formula, space group, method, result
C9H12INO3, P21, r²SCAN+rVV10, ΔE_hull 173 meV atom⁻¹; cohesive energy Ec 4.65 eV atom⁻¹; density ρ 1.97 g/cm^3; formation enthalpy with spin-orbit coupling -0.335 eV atom⁻¹
RbNa2VO4, "I-42m, no. 121", r2SCAN, mean atoms-in-molecules (AIM) basin volume for Rb 24.7 Å3; mean atoms-in-molecules (AIM) basin volume for Na 9.2 Å3; mean atoms-in-molecules (AIM) basin volume for V 7.6 Å3; mean atoms-in-molecules (AIM) basin volume for O 18.6 Å3
amorphous Si18Se61.5Te20.5, -, a learned potential, density ρ 3.974 g/cm^3; number density of atoms 29.997 atoms/nm³; mean coordination number 2.382
Ca6Au3Ge5, Cm, r2SCAN, elastic stiffness constant C44 40.7 GPa; elastic stiffness constant C55 39.3 GPa; elastic stiffness constant C66 29.5 GPa; elastic stiffness constant C15 1.9 GPa; elastic stiffness constant C25 7.9 GPa; elastic stiffness constant C35 2.6 GPa